Compound; Space group; System; measured; Method; Onset energy of strong light absorption (abs. coeff. 10/μm) [eV]; Spectral reflectance at 589 nm [%]; Refractive index at 589 nm; Imaginary refractive index (589 nm); Refractive index at 193 nm; Imaginary refractive index (193 nm)
AgH4WNO4; I-4, No. 82; -; -; DD-RSH-CAM; 8.177; 5.671; 1.625; 0.000; 1.791; 0.000
RuO4; C2/c; -; -; HSE06+D3(BJ); 3.674; 18.22; 2.490; 0.000; 2.797; 1.351
LuHfNO2; Imma; -; -; B1WC; 3.879; 18.15; 2.484; 0.038; 2.536; 1.561
Na2AlH5; P4/mmm, No. 123; (110) plane strained biaxially by +1.2%; -; LDA; 4.631; 10.56; 1.963; 0.002; 2.311; 1.744
BaPb2Te3; P-3m1, No. 164; -; -; GW (G0W0@HSE06); 2.497; 37.18; 4.124; 0.036; 0.835; 1.351
Ga3Al2P4Sb; R3m, No. 160; -; -; LAK; 2.801; 29.49; 3.376; 0.054; 1.606; 2.679
CsNaI2O6; Pm; -; -; HSE; 5.035; 7.486; 1.753; 0.000; 1.955; 0.671
AlB4N3P2; R3m, No. 160; -; -; TM; 4.158; 22.99; 2.842; 0.027; 3.510; 1.657
Ba2TeSe2; I4/mmm, No. 139; -; -; LDA; 2.064; 33.67; 3.690; 0.505; 1.487; 1.718
Cs3Rb3TeSe5; P31m, No. 157; superlattice with a 1 + 1 repeat; -; mBJ; 3.641; 9.847; 1.915; 0.006; 2.000; 1.088
SeO2; P42/mbc; -2.4% uniaxial strain along [100]; unstrained SeO2 (P42/mbc): refractive index = 1.76 (at 589 nm); rev-vdW-DF2; 3.750; 16.36; 2.358; 0.000; 1.511; 1.412
Ba2GeO4; I4/mmm, No. 139; -; Ba2GeO4 (orthorhombic, Pnma): refractive index = 1.87 (at 589 nm, greatest principal value); HSE; 4.795; 11.23; 2.008; 0.000; 2.355; 0.447
AgCuHgSiSe4; I-4, No. 82; -; -; r²SCAN; 1.478; 26.97; 2.842; 0.897; 2.065; 1.594
rhombohedral Ba2BiSbO6; -; (0001) plane strained biaxially by +1%; -; HSE; 3.954; 13.31; 2.149; 0.000; 1.934; 0.828
SrCuSF; P4/nmm, No. 129; -; -; r²SCAN; 3.234; 18.58; 2.515; 0.032; 2.018; 0.717
Li2AgF3; P-3m1, No. 164; under 4.5 GPa pressure; -; HSE; 5.718; 5.084; 1.582; 0.000; 1.798; 0.431
Cu2CoI4; Fmm2, No. 42; (001) plane strained biaxially by +0.75%; -; HSE; 2.709; 17.63; 2.448; 0.000; 2.484; 0.727